Within a learned potential, quasi-harmonic to first order, on a structure that the potential relaxed and DFT didn't, monoclinic B2GdNdO6 (P21/m) is found to have an average linear thermal expansion coefficient at 300 K (machine-learning potential) of 11.8 ×10⁻⁶ K⁻¹, a mean αL (ML potential, 300–1000 K) of 13.0 ×10⁻⁶ K⁻¹, a mean Grüneisen constant at 300 K using a machine-learned force field of 1.77 and an αV KT (300 K, ML potential) of 4.31 MPa/K.

Within DFT (PBE), O3-CoNaO2 is found to have a net spin moment of 0.0 Bohr magnetons per atom.